Computed values

According to DFT (r2SCAN), orthorhombic Y₃AlO₆ [Pnnm] has a total magnetic moment of 0.00 μB per formula unit.
At the r2SCAN+rVV10 level, monoclinic Cs₃CdPu₂S₆ [C2/m] shows a total magnetic moment of 9.0 μB per formula unit.
According to DFT (r2SCAN), tetragonal LaSc₂Ag [P4/mmm] has a total magnetic moment of 0.00 μB per formula unit.
At the r2SCAN+rVV10 level, triclinic In₂GeTe₄ [P-1] shows a total magnetic moment of 0.00 μB per formula unit.
At the hybrid DFT (HSE06) level, orthorhombic Sc₇Au₂Te₂ [Imm2] shows a total magnetic moment of 0.00 μB per formula unit.
At the DFT (r2SCAN) level, tetragonal HgCd₄Te₅ [I-4] shows a total magnetic moment of 0.00 μB per formula unit.
At the r2SCAN+U level, orthorhombic FeSeO₄ [Pmn2₁] shows a total magnetic moment of 0.00 μB per formula unit.
According to r2SCAN+rVV10, rhombohedral LiSb₂Te₄ [R-3m] has a total magnetic moment of 0.00 μB per formula unit.
According to r2SCAN+rVV10, KPdTlP2 [Cmcm] has a total magnetic moment of 0.00 μB per formula unit.
At the DFT (PBE) level, beta-Nb2C [P-31m] shows a total magnetic moment of 0.00 μB per formula unit.
According to DFT (r2SCAN), trigonal Na₂HfF₆ [P-3m1] has a total magnetic moment of 0.00 μB per formula unit.
According to DFT (r2SCAN), tetragonal Ca₃Ni₄Si₄N₃ [I4/mmm] has a total magnetic moment of 0.00 μB per formula unit.
According to DFT (r2SCAN), cubic DyPdBi [F-43m] (remark: 4f moments left out) has a total magnetic moment of 0.00 μB per formula unit.
According to rev-vdW-DF2, rhombohedral Ge₂ICl₇ [R3m] has a total magnetic moment of 0.00 μB per formula unit.
At the DFT (r2SCAN) level, α-AgSbS₂ [C2/c] shows a total magnetic moment of 0.00 μB per formula unit.
According to DFT (r2SCAN), monoclinic Ba₃Zn₂O₅ [C2] has a total magnetic moment of 0.00 μB per formula unit.
At the r2SCAN+rVV10 level, germanane (GeH) [P-3m1] shows a total magnetic moment of 0.00 μB per formula unit.
According to PBEsol+SOC, tetragonal Cr₂IrAu₅ [I4/mmm] (remark: another spin order may be lower) has a total magnetic moment of 7.89 μB per formula unit.
At the r2SCAN+rVV10 level, monoclinic LaO(IO₃) [P2₁/c] shows a total magnetic moment of 0.00 μB per formula unit.
According to r2SCAN+U, tetragonal CsTiF₄ [P4/mmm] has a total magnetic moment of 0.00 μB per formula unit.
At the DFT (PBE) level, EuIr4B4 [P42/n] shows a total magnetic moment of 6.53 μB per formula unit.
According to DFT (r2SCAN), tetragonal CuBe₂BSe₄ [I-42m] has a total magnetic moment of 0.00 μB per formula unit.
According to r2SCAN+rVV10, tetragonal Cu₂MgSnSe₄ [I-4] has a total magnetic moment of 0.00 μB per formula unit.
At the r2SCAN+U+rVV10 level, monoclinic TlMgTiBr₆ [Cc] shows a total magnetic moment of 1.00 μB per formula unit.
According to hybrid DFT (HSE06), orthorhombic MnFe₃PtNi₃ [Imm2] (remark: another spin order may be lower) has a total magnetic moment of 16.02 μB per formula unit.
According to DFT (r2SCAN), orthorhombic EuPt [Cmcm] (remark: another spin order may be lower) has a total magnetic moment of 6.87 μB per formula unit.
According to r2SCAN+rVV10, C14H14MnN4O4 [Iba2] has a total magnetic moment of 0.00 μB per formula unit.
According to DFT (r2SCAN), tetragonal FeCoGa₄ [I4/mmm] has a total magnetic moment of 0.51 μB per formula unit.
According to DFT (r2SCAN), cubic Na₃LiMg(SO₄)₃ [Ia-3] has a total magnetic moment of 0.00 μB per formula unit.
At the DFT (r2SCAN) level, Co2TaGa [Fm-3m] shows a total magnetic moment of 2.0 μB per formula unit.
According to DFT (PBEsol), ScFeO3 [Pnma] (remark: other calculations of this phase find no net moment) has a total magnetic moment of 1.0 μB per formula unit.
At the DFT (r2SCAN) level, tetragonal Sc₃MnPt₄ [P4/mmm] shows a total magnetic moment of 0.00 μB per formula unit.